{"compound": "ZnIr₆Fe₂", "space_group": "P4₂/mnm, No. 136", "method": "r²SCAN", "average volume per atom [Å³/atom]": 14}